Calculated properties

| formula | symmetry | theory | electron band mass [m_0] |
|---|---|---|---|
| MgGa$_{4}$O$_{7}$ | C2/c | PBEsol | 0.30 |